Pnma Ca3AsN (100)/Pm-3m TlCl (110) junction / r²SCAN+rVV10 / work of separation 1.08 J/m² / shortest distance across 2.29 Å / interface dipole -1.46 eV
hexagonal YZnGa in P-6m2 / DFT (r2SCAN) / absorption of a small sphere in water (400 to 700 nm) 19 μm²/μm³ / absorption of a small sphere in water (700 to 1350 nm) 6.4 μm²/μm³
triclinic C10H6I6N2O2 in P-1 / rVV10 / energy of formation -0.16 eV per atom
rhombohedral InGaZnO4 (IGZO) in R3m, (11-20) plane strained biaxially by +3% / DFT-PBEsol / mean electron mass 0.17 electron masses [measured: unstrained InGaZnO4 (amorphous): electron mass 0.34 m_e]